Computed values

LaMo(PO4)2 in P-3m1 by r2SCAN+U → energy offset ΔE to the next same-spin valence band 0.15 eV
Cr2Si2O7 in C2/m by r2SCAN+U → energy offset ΔE to the next same-spin valence band 0.14 eV
Sr2NdCu2GaO7 in Ima2, #46 by r2SCAN meta-GGA → energy offset ΔE to the next same-spin valence band 0.00 eV
titanium(III) oxide (Ti2O3) in Cm, #8 by r2SCAN+U → energy offset ΔE to the next same-spin valence band 0.07 eV
Sr2BiCmO6 in P2_1/c, #14 by r2SCAN meta-GGA → energy offset ΔE to the next same-spin valence band 0.00 eV
TlCdNpCl6 in P-31c, #163 by r2SCAN+rVV10 → energy offset ΔE to the next same-spin valence band 0.00 eV, absolute energy difference between the majority- and minority-spin VBMs 1.90 eV
BaNiRuO6 in C2, #5 by r2SCAN+U → energy offset ΔE to the next same-spin valence band 0.01 eV
Sr2TaWO6 in Fm-3m, #225 by r2SCAN+U → energy offset ΔE to the next same-spin valence band 0.49 eV